Computed values

Conduction electrons in SrHfGeO5 in C2/c was studied in HSE06+SOC, where its Seebeck coefficient (1e+18 cm⁻³ doping, 600 K) equals -478 μV/K, its Seebeck coefficient (1e+19 cm⁻³ doping, 600 K) equals -283 μV/K and its Seebeck coefficient (1e+20 cm⁻³ doping, 600 K) equals -114 μV/K.
Within r²SCAN, InAlGa2As2Sb2 in Pm is found to have a ΔEf of -0.32 eV atom⁻¹.
Within r²SCAN+rVV10, Sr3Ni2Cu2Sb4 in P-3m1 is found to have a reflectance dip wavelength of 700 nm and a reflectance at the local minimum of the reflection spectrum of 27 %.
Ba2ZnHfS5 in Cmc21 was studied in r²SCAN+rVV10, where its minimum zinc–sulfur bond distance d_min equals 2.25 Å, its minimum hafnium–sulfur bond distance d_min equals 2.45 Å and its minimum barium–sulfur bond distance d_min equals 3.04 Å.
Within r²SCAN, BaIn2GaGe in Imm2 is found to have a Ge 4p projected DOS at the Fermi level (states/eV per Ge atom) of 0.15.
Within r²SCAN+rVV10, tetragonal double perovskite Sr2GaSbO6 is found to have a cell volume per atom of 12.1 Å³ per atom.
ScNi6Si6 in P6/mmm was studied in r²SCAN, where its near-Fermi-level density of states (DOS, window half-width ≈ 0.4 eV) equals 0.468 states/eV per atom.
Within r²SCAN+rVV10, FrK4I5 in Immm is found to have a cell volume per atom of 46.6 Å³ per atom.
Mn13Co2 in C2/m (at 7.5 GPa) was studied in r²SCAN (remark: doubtful), where its near-Fermi-level density of states (DOS, window half-width ≈ 0.4 eV) equals 0.752 states/eV per atom, its spin polarisation near the Fermi level equals -15.69 % and its maximum site-projected spin moment equals 3.633 μ_B.
orthorhombic Nb3B4(011) on a trigonal SrZn2As2(0001) substrate was studied in r²SCAN+rVV10, where its shortest interatomic distance across the interface equals 2.57 Å and its interfacial dipole shift equals 0.14 eV.
Ba2GdInTe5 in Cmc21 (on the r2SCAN+rVV10 structure) was studied in CAM-B3LYP, where its computed minimum direct band gap equals 3.78 eV.
A (1 0 0)-oriented surface of BaCu2Te2 in Pnma (Ba-terminated, with Te beneath, from the bulk band edges) was studied in HSE, where its surface ionisation energy equals 3.84 eV.
Within r²SCAN, SrCaAgAu in Amm2 (remark: metallic, and in good metals electrons carry most of the heat) is found to have a κel at room temperature from the Wiedemann–Franz relation of 43 W/(m·K), a K/G of 2.28, a P-wave velocity VP of 3.16 km s⁻¹, a vt of 1.67 km s⁻¹, an average sound velocity of 1.86 km s⁻¹, a Debye temperature (ΘD) of 182 K and an amorphous limit of the lattice thermal conductivity of 0.39 W/(m·K).
Within r²SCAN, NdDyBiO4Br in P4mm is found to have a cell volume per atom of 17.9 Å³ per atom.
Within r²SCAN+rVV10, AuS (gold monosulfide) in C2/m is found to have an effective electron mass at 29° to the ab-plane normal of 0.22 m0, an electron effective mass along [010] of 0.24 m0 and an effective mass mn* for electrons 29° away from the a axis of 3.0 m0.
Within r²SCAN+rVV10, Pd2Cd3 in C2/m is found to have a total magnetic moment per atom of 0.00 μB per atom.
Sc3Zn4Si2 in P-62m was studied in HSE, where its elastic tensor component C33 equals 180.0 GPa, its elastic tensor component C44 equals 95.89 GPa, its isotropic Poisson ratio (VRH) equals 0.184, its polycrystalline P-wave velocity equals 6.358 km s⁻¹, its S-wave velocity of the polycrystalline material equals 3.957 km s⁻¹ and its θD from elastic constants equals 508.0 K.
Within r²SCAN, a neutral oxygen monovacancy (V_O) in SrO2 (strontium dioxide) in Pnma (O-rich chemical potential, lattice site 4c, frac. coords. [0.38, 0.25, 0.91]) is found to have an E_form of 0.77 eV.
Within HSE, mottramite (lead copper vanadate hydroxide) is found to have an optical dielectric constant of 4.46, an optical index n of 2.11, a linear birefringence of 0.104, a sub-bandgap reflectance of 0.128 and an electronic polarizability of 13.8 Å³ per formula unit.
Within r²SCAN, Sr2Pd3Ga4Sn in P-4m2 is found to have a L* of 83, a CIELAB a* of -4, a CIE 1976 b* coordinate of 9 and a chroma C* of 10.
WSi in P4/nmm was studied in r²SCAN, where its minimum optical phonon frequency ω_min at the Γ point (imaginary modes negative) equals 173.6 cm^-1.
Li4Be3(PO4)3Br in P-43n was studied in r²SCAN, where its shear modulus μ equals 46.7 GPa, its elastic modulus (E) equals 116 GPa, its Poisson's coefficient ν equals 0.24, its crystallographic density Dx equals 2.65 g/cm^3, its modulus of hydrostatic compression equals 73.3 GPa and its universal anisotropy index A^U equals 0.17.
Within HSE06+SOC, conduction electrons in Ba3Sb2O6 in P-1 is found to have a Seebeck coefficient (1e+18 cm⁻³ doping, 600 K) of -703 μV/K, a Seebeck coefficient (1e+19 cm⁻³ doping, 600 K) of -504 μV/K, a Seebeck coefficient (1e+20 cm⁻³ doping, 600 K) of -306 μV/K and a Seebeck coefficient (1e+21 cm⁻³ doping, 600 K) of -108 μV/K.
β-stannous selenide was studied in HSE06+SOC, where its intrinsic Seebeck coefficient along the a axis at room temperature equals 774 μV/K, its intrinsic Seebeck coefficient along the a axis at 600 K equals 471 μV/K, its intrinsic Seebeck coefficient along the a axis at 900 K equals 341 μV/K, its Seebeck coefficient along b at zero doping and T = 300 K equals -714 μV/K, its Seebeck coefficient along b at zero doping and T = 600 K equals -471 μV/K and its Seebeck coefficient along b at zero doping and T = 900 K equals -388 μV/K.